DFT results

compound; symmetry; method; result
ordered HgSe₀.₇₅S₀.₂₅; Pmn2₁; r²SCAN+rVV10; "electrons per atom (filled shells, Hg 5d) 10; band centre from the Fermi level (filled shells, Hg 5d) -6.67 eV; electrons per atom (filled shells, Se 4p) 5.0; band centre from the Fermi level (filled shells, Se 4p) -2.58 eV; electrons per atom (filled shells, S 3p) 5.0; band centre from the Fermi level (filled shells, S 3p) -3.01 eV"
Ti₄NiSb₂; I4/mcm; r2SCAN; "electrons per atom (filled shells, Ti 3d) 3.0; band centre from the Fermi level (filled shells, Ti 3d) -1.78 eV; electrons per atom (filled shells, Ni 3d) 8.7; band centre from the Fermi level (filled shells, Ni 3d) -2.85 eV; electrons per atom (filled shells, Sb 5s) 1.6; band centre from the Fermi level (filled shells, Sb 5s) -10.03 eV"
Sr2Au3ZnGe4; P-4m2; r2SCAN; "electrons per atom (filled shells, Ge 4p) 3.3; band centre from the Fermi level (filled shells, Ge 4p) -3.11 eV"
AgAlO₂; Pna2₁; r2SCAN; "electrons per atom (filled shells, Ag 4d) 9.9; band centre from the valence band top (filled shells, Ag 4d) -1.65 eV; electrons per atom (filled shells, Al 3p) 0.8; band centre from the valence band top (filled shells, Al 3p) -4.18 eV; electrons per atom (filled shells, O 2p) 5.2; band centre from the valence band top (filled shells, O 2p) -3.23 eV"
ZrRh5Ga4; P4/mmm; r2SCAN; "electrons per atom (filled shells, Ga 4p) 2.1; band centre from the Fermi level (filled shells, Ga 4p) -4.63 eV"
YMgCuGa; F4̄3m; r2SCAN; "electrons per atom (filled shells, Ga 4p) 2.8; band centre from the Fermi level (filled shells, Ga 4p) -2.38 eV"